First-principles data

When BaMg5Si2 [Immm] is calculated with r²SCAN, the interband ε_2 at 0.5 eV is 29, the interband ε_2 at 0.75 eV is 23, the interband ε_2 at 1 eV is 23, the interband ε_2 at 1.25 eV is 21, the interband ε_2 at 1.5 eV is 20 and the interband ε_2 at 2 eV is 25.

We ran r2SCAN+rVV10 on Sr2ThHfP4 [P2/m] and found that its interband ε_2 at 0.5 eV is 1.8, its interband ε_2 at 0.75 eV is 3.6, its interband ε_2 at 1 eV is 7.2, its interband ε_2 at 1.25 eV is 8.9, its interband ε_2 at 1.5 eV is 9.1 and its interband ε_2 at 2 eV is 12.

When La2NiC4 [Ibam] is calculated with r²SCAN, the interband ε_2 at 0.5 eV is 31, the interband ε_2 at 0.75 eV is 22, the interband ε_2 at 1 eV is 19, the interband ε_2 at 1.25 eV is 18, the interband ε_2 at 1.5 eV is 9.9 and the interband ε_2 at 2 eV is 12.

When Ca2YAg [P4mm] is calculated with r²SCAN, the interband ε_2 at 0.5 eV is 58, the interband ε_2 at 0.75 eV is 58, the interband ε_2 at 1 eV is 32, the interband ε_2 at 1.25 eV is 20, the interband ε_2 at 1.5 eV is 18 and the interband ε_2 at 2 eV is 7.0.

We ran r²SCAN on Co3Al4 [R-3m] and found that its interband ε_2 at 0.5 eV is 8.3, its interband ε_2 at 0.75 eV is 5.8, its interband ε_2 at 1 eV is 9.2, its interband ε_2 at 1.25 eV is 9.4, its interband ε_2 at 1.5 eV is 13 and its interband ε_2 at 2 eV is 15.

When Ca2Ni2Zn [Immm] is calculated with r²SCAN, the interband ε_2 at 0.5 eV is 43, the interband ε_2 at 0.75 eV is 30, the interband ε_2 at 1 eV is 25, the interband ε_2 at 1.25 eV is 21, the interband ε_2 at 1.5 eV is 17 and the interband ε_2 at 2 eV is 13.

We ran r²SCAN on Nb4CS5 [C2/m] and found that its interband ε_2 at 3 eV is 11 and its interband ε_2 at 5 eV is 11.

We ran r²SCAN on Cu2Au4Zn3 [C2/m] and found that its interband ε_2 at 0.5 eV is 84, its interband ε_2 at 0.75 eV is 49, its interband ε_2 at 1 eV is 36, its interband ε_2 at 1.25 eV is 20, its interband ε_2 at 1.5 eV is 10 and its interband ε_2 at 2 eV is 6.0.

When YRhAs [P-62m] is calculated with r²SCAN, the interband ε_2 at 0.5 eV is 33, the interband ε_2 at 0.75 eV is 20, the interband ε_2 at 1 eV is 9.9, the interband ε_2 at 1.25 eV is 10, the interband ε_2 at 1.5 eV is 14 and the interband ε_2 at 2 eV is 13.

We ran r²SCAN on YScIr2Ge4 [Immm] and found that its interband ε_2 at 0.5 eV is 44, its interband ε_2 at 0.75 eV is 32, its interband ε_2 at 1 eV is 24, its interband ε_2 at 1.25 eV is 18, its interband ε_2 at 1.5 eV is 16 and its interband ε_2 at 2 eV is 15.

We ran r²SCAN on CsNaN4 [I41/amd] and found that its interband ε_2 at 0.5 eV is 23, its interband ε_2 at 0.75 eV is 13, its interband ε_2 at 1 eV is 4.1, its interband ε_2 at 1.25 eV is 1.3, its interband ε_2 at 1.5 eV is 0.29 and its interband ε_2 at 2 eV is 0.06.

When Ca3PdGe3 [Cmcm] is calculated with r²SCAN, the interband ε_2 at 0.5 eV is 5.3, the interband ε_2 at 0.75 eV is 15, the interband ε_2 at 1 eV is 25, the interband ε_2 at 1.25 eV is 28, the interband ε_2 at 1.5 eV is 23 and the interband ε_2 at 2 eV is 15.

When Zr3Co2Zn3 [P-62m] is calculated with r²SCAN, the interband ε_2 at 3 eV is 15 and the interband ε_2 at 5 eV is 7.0.

We ran r²SCAN on ScAu4Al3 [R-3m] and found that its interband ε_2 at 3 eV is 15 and its interband ε_2 at 5 eV is 4.3.

We ran r²SCAN on Ba2Cu2Ga [Immm] and found that its interband ε_2 at 0.5 eV is 44, its interband ε_2 at 0.75 eV is 33, its interband ε_2 at 1 eV is 31, its interband ε_2 at 1.25 eV is 22, its interband ε_2 at 1.5 eV is 22 and its interband ε_2 at 2 eV is 13.

When Mg6In5 [Cmmm] is calculated with r²SCAN, the interband ε_2 at 0.5 eV is 90, the interband ε_2 at 0.75 eV is 62, the interband ε_2 at 1 eV is 42, the interband ε_2 at 1.25 eV is 49, the interband ε_2 at 1.5 eV is 39 and the interband ε_2 at 2 eV is 26.

When Sm5Si3C [P63/mcm] is calculated with r²SCAN, the interband ε_2 at 3 eV is 9.5 and the interband ε_2 at 5 eV is 10.

When Ag3Au12Sn [P4/mmm] is calculated with r²SCAN, the interband ε_2 at 0.5 eV is 101, the interband ε_2 at 0.75 eV is 41, the interband ε_2 at 1 eV is 19, the interband ε_2 at 1.25 eV is 12, the interband ε_2 at 1.5 eV is 9.0 and the interband ε_2 at 2 eV is 5.1.

We ran r²SCAN on Cs2AgPbF6 [Fm-3m] and found that its interband ε_2 at 0.5 eV is 0.02, its interband ε_2 at 0.75 eV is 1.7, its interband ε_2 at 1 eV is 9.0, its interband ε_2 at 1.25 eV is 4.5, its interband ε_2 at 1.5 eV is 0.02 and its interband ε_2 at 2 eV is 0.07.

When Sc3Mg2Hf2 [Cmmm] is calculated with r²SCAN, the interband ε_2 at 0.5 eV is 58, the interband ε_2 at 0.75 eV is 41, the interband ε_2 at 1 eV is 35, the interband ε_2 at 1.25 eV is 30, the interband ε_2 at 1.5 eV is 24 and the interband ε_2 at 2 eV is 21.

We ran r²SCAN on ZrP2 (zirconium diphosphide) [I4/mcm] and found that its interband ε_2 at 3 eV is 17 and its interband ε_2 at 5 eV is 16.

We ran r²SCAN on ScAg5Zn2 [Amm2] and found that its interband ε_2 at 0.5 eV is 125, its interband ε_2 at 0.75 eV is 56, its interband ε_2 at 1 eV is 42, its interband ε_2 at 1.25 eV is 34, its interband ε_2 at 1.5 eV is 22 and its interband ε_2 at 2 eV is 14.

When Ca2AgAu [P21/m] is calculated with r²SCAN, the interband ε_2 at 0.5 eV is 42, the interband ε_2 at 0.75 eV is 39, the interband ε_2 at 1 eV is 27, the interband ε_2 at 1.25 eV is 17, the interband ε_2 at 1.5 eV is 12 and the interband ε_2 at 2 eV is 9.8.

We ran r²SCAN on SrPdCu2 [Pmmn] and found that its interband ε_2 at 3 eV is 6.9 and its interband ε_2 at 5 eV is 3.7.